DFT results

crystal; symmetry; theory; remark; result
CuMgFeO3; No. 14; r2SCAN+U; -; unit cell volume (48 atoms) 515.0 Å³
magnesium telluride; No. 216; DFT (PBEsol); -; volume of the conventional unit cell (Z = 4) 267.1 Å³
nickel dioxide; No. 164; DFT (PBE); -; "volume of the unit cell 37.29 Å³; number of formula units Z 1"
HgSnSe; No. 156; DFT-LDA; -; "unit cell volume (Z = 1) 75.38 Å³; volume per atom 25.13 Å³"
CsFeBr4; No. 123; r2SCAN meta-GGA; -; "cell volume V 216.9 Å³; number of atoms in the cell 6; volume per atom 36.14 Å³"
Sr2HfGeO6; Fm-3m; r2SCAN meta-GGA; -; cell volume (Z = 4) 492.7 Å³
HfRuSi; No. 216; DFT (PBEsol); -; volume of the unit cell (Z = 4) 213.0 Å³
Mn2Ir3Ge; No. 194; HSE12s; not the ground state; "cell volume 188.0 Å³; number of atoms in the cell 12; volume per atom 15.67 Å³"
Mg6ZnGa; No. 139; r2SCAN meta-GGA; -; volume of the conventional unit cell (Z = 2) 324.8 Å³
Nb2MnFeIr2Al2; P-4m2; MS1; -; unit cell volume (8 atoms) 112.6 Å³
PaTaO5; No. 28; DFT (PBEsol); -; "cell volume (14 atoms) 198.7 Å³; volume per atom 14.19 Å³"
rhodonite (MnSiO3); P-1; r2SCAN+U; -; "unit-cell volume 582.5 Å³; number of formula units Z 10"